When KLaZr2O6 (space group Pmm2) is calculated with SevenNet-0 (machine-learned potential), the cell volume V is 147.9 Å³ and the number of formula units Z is 1. When perovskite-type RbNbO3 (space group Amm2) is calculated with optB88-vdW, the cell volume V (Z = 2) is 139.5 Å³.